At the r²SCAN+rVV10 level, a film of orthorhombic NiSi(001) on TaN(10-11) (P-62m) shows a work of separation of 2.73 J/m², a shortest distance across of 1.89 Å and a contact potential of 0.37 eV.
According to r²SCAN+rVV10, a film of hexagonal WN(0001) on orthorhombic Ag2O3(010) (remark: this method failed a lab check: work of separation) has a work of separation of 9.02 J/m².
At the r²SCAN+rVV10 level, a film of cubic CuAu3(110) on cubic Fe3Si(110) shows a work of separation of 3.03 J/m², a shortest distance across of 2.58 Å and a contact potential of 0.303 eV.
According to r²SCAN+rVV10, the Ag(001)–YTaO4(010) (M′-fergusonite structure) interface (remark: this method failed a lab check: a work of adhesion's change between two substrates) has a work of separation of 0.55 J/m², a work of adhesion (at most twice the metal's surface energy) of 0.55 J/m² and a contact angle of 125 degrees.
At the r²SCAN+rVV10 level, Pbam PbZrO3(001) on P-4m2 AlInP2(100) [zincblende (110)] shows a work of separation of 1.29 J/m², a shortest distance across of 1.75 Å and an interface dipole of -2.34 eV.
At the r²SCAN+rVV10 level, Ti(0001) on KBr(001) (rock salt structure) (remark: this method failed a lab check: a work of adhesion's change between two substrates) shows a work of separation of 0.62 J/m², a work of adhesion (at most twice the metal's surface energy) of 0.62 J/m² and a contact angle of 138 degrees.
At the r²SCAN+rVV10 level, a film of tetragonal TaNi2(001) on hexagonal SrPd5(10-10) shows a work of separation of 4.24 J/m², a shortest distance across of 2.38 Å and a contact potential of -0.13 eV.
At the r²SCAN+rVV10 level, a film of orthorhombic Ag2SeO4(001) on orthorhombic Cu2MgSiS4(110) shows a work of separation of 0.91 J/m², a shortest distance across of 1.98 Å and an interface dipole of 0.27 eV.
At the r²SCAN+rVV10 level, F-43m BN(110) on F-43m ScNiBi(110) shows a work of separation of 1.36 J/m², a shortest distance across of 2.01 Å and an interface dipole of 1.18 eV.
According to r²SCAN+rVV10, a film of orthorhombic BaTiO3(010) on orthorhombic CaTiO3(001) has a work of separation of 2.71 J/m², a shortest distance across of 2.03 Å and an interface dipole of 0.07 eV.
According to r²SCAN+rVV10, Fm-3m Ni(100) on Im-3m W(100) has a work of separation of 5.36 J/m², a shortest distance across of 2.31 Å and a contact potential of 0.661 eV.
At the r²SCAN+rVV10 level, F-43m BAs(100) on Fm-3m MgO(100) shows a work of separation of 1.02 J/m², a shortest distance across of 1.55 Å and an interface dipole of 2.76 eV.
According to r²SCAN+rVV10, P63/mmc Ta2AlC(0001) on I-43d Y2C3(110), fit 2 has a work of separation of 3.14 J/m², a shortest distance across of 2.05 Å and a contact potential of 2.43 eV.
At the r²SCAN+rVV10 level, the Pb(001)–TiC(001) (rock salt structure) interface shows a work of separation of 0.960 J/m², a work of adhesion (at most twice the metal's surface energy) of 0.933 J/m², a contact angle of 0 degrees and a spacing of 2.44 Å.
According to r²SCAN+rVV10, a film of cubic PrMg(111) on tetragonal MoO2(101) has a work of separation of 3.28 J/m² and a shortest distance across of 1.97 Å.
According to r²SCAN+rVV10, a film of orthorhombic BaPdS2(010) on orthorhombic Ca3AsN(110) has a work of separation of 0.923 J/m², a shortest distance across of 2.71 Å and an interface dipole of 0.456 eV.
According to r²SCAN+rVV10, the W(110)–RhSi(001) (FeSi structure) interface has a work of separation of 4.35 J/m², a work of adhesion (at most twice the metal's surface energy) of 4.35 J/m², a contact angle of 84 degrees and a spacing of 2.01 Å.
At the r²SCAN+rVV10 level, a film of cubic TaC(100) on tetragonal Nb5Te4(110) shows a work of separation of 0.917 J/m², a shortest distance across of 2.16 Å and a contact potential of -0.129 eV.
At the r²SCAN+rVV10 level, a film of cubic KF(100) on monoclinic Ca3WO6(010) shows a work of separation of 0.586 J/m², a shortest distance across of 2.26 Å and an interface dipole of -2.08 eV.
According to r²SCAN+rVV10, a film of cubic LaMg3(110) on orthorhombic YF3(010) (remark: this method failed a lab check: work of separation) has a work of separation of 0.565 J/m².
At the r²SCAN+rVV10 level, Pnma Tl2BeF4(001) on P21/c LaTaO4(100) shows a work of separation of 0.66 J/m², a shortest distance across of 2.52 Å and an interface dipole of -0.31 eV.
According to r²SCAN+rVV10, a film of cubic Al(110) on orthorhombic CoAsS(100), lattice match 4 (remark: this method failed a lab check: work of separation) has a work of separation of 1.74 J/m².
According to r²SCAN+rVV10, a film of orthorhombic MoO3(100) on trigonal SrMg2N2(0001) has a work of separation of 1.24 J/m², a shortest distance across of 2.00 Å and an interface dipole of 3.55 eV.
According to r²SCAN+rVV10, a film of trigonal La2O2S(01-11) on cubic Ge(100), lattice match 2 has a work of separation of 0.853 J/m², a shortest distance across of 2.05 Å and an interface dipole of -1.97 eV.
According to r²SCAN+rVV10, a film of cubic Fe3Al(110) on orthorhombic BaPdS2(110) (remark: this method failed a lab check: work of separation) has a work of separation of 1.97 J/m².
According to r²SCAN+rVV10, a film of orthorhombic ZrTe5(021) on cubic Li2AgSb(110) (remark: this method failed a lab check: work of separation) has a work of separation of 0.659 J/m².
At the r²SCAN+rVV10 level, a film of cubic LiCl(100) on cubic BeSe(100) shows a work of separation of 0.602 J/m², a shortest distance across of 2.12 Å and an interface dipole of -1.86 eV.
According to r²SCAN+rVV10, a film of tetragonal Nb3Si(100) on tetragonal Nb5Se4(100) has a work of separation of 2.15 J/m², a shortest distance across of 2.51 Å and a contact potential of 0.28 eV.
According to r²SCAN+rVV10, the TiAl(101)–Ti-terminated CaTiO3(010) (orthorhombic perovskite structure) interface (remark: this method failed a lab check: a work of adhesion's change between two substrates) has a work of separation of 1.98 J/m², a work of adhesion (at most twice the metal's surface energy) of 1.98 J/m² and a contact angle of 92 degrees.
According to r²SCAN+rVV10, a film of cubic Mg2Si(111) on monoclinic MnPS3(001) has a work of separation of 0.434 J/m², a shortest distance across of 2.54 Å and an interface dipole of -1.28 eV.
According to r²SCAN+rVV10, a film of tetragonal CdSnP2(110) on cubic InP(110) has a work of separation of 1.63 J/m², a shortest distance across of 2.52 Å and an interface dipole of 0.0419 eV.
At the r²SCAN+rVV10 level, Fm-3m Pt(111) on Cmcm BaPd(010) shows a work of separation of 2.26 J/m², a shortest distance across of 2.78 Å and a contact potential of 3.67 eV.